Calculated properties

r2SCAN+rVV10 run on RbHfSe2 (R-3m) finished: volume of the unit cell (hexagonal axes, 12 atoms) = 310.1 Å³
r²SCAN run on Ag₅KF₈ (P1) finished: cell volume V = 212.4 Å³, number of atoms in the cell = 14